Formula & Symmetry & Theory & Result \\
\hline
Mg3CdZn2O6 & No. 156 & r2SCAN & conventional cell volume (12 atoms) 150.2 Å³; volume per atom 12.52 Å³ \\
YScInAlO6 & No. 146 & MACE-MPA-0 (machine-learned potential) & conventional cell volume (hexagonal axes) 364.4 Å³; number of atoms in the cell 30 \\